Computed values

We ran PBE+D3(BJ) on the niobium molybdenum rhenium sulfide NbMo2ReS8 in Imm2 and found that its conventional cell volume is 418.5 Å³, its number of formula units Z is 2 and its volume per atom is 17.44 Å³. We ran r2SCAN on Na2ZnSbH in P21/m and found that its conventional cell volume is 221.5 Å³, its number of atoms in the cell is 10 and its volume per atom is 22.15 Å³. When ilmenite O3SnZn is calculated with PBEsol, the conventional cell volume (hexagonal axes, Z = 6) is 343.6 Å³ and the volume per atom is 11.45 Å³. We ran PBEsol on Sr4TiCoO8 in Cmmm and found that its conventional cell volume is 357.0 Å³ and its number of formula units Z is 2. When F8Mn3O in P-1 is calculated with r2SCAN+U, the conventional cell volume is 283.7 Å³ and the number of formula units Z is 2. When SrCa2Cd3O6 in C2/m is calculated with PBEsol, the conventional cell volume is 328.5 Å³, the number of formula units Z is 2 and the volume per atom is 13.69 Å³. We ran LDA on ordered Mg1.5Zn1.5P2 in P-43m and found that its conventional cell volume (10 atoms) is 187.1 Å³. We ran PBE on BaO12PbSn4Sr2 in I4/mmm and found that its conventional cell volume (40 atoms) is 564.4 Å³ and its volume per atom is 14.11 Å³.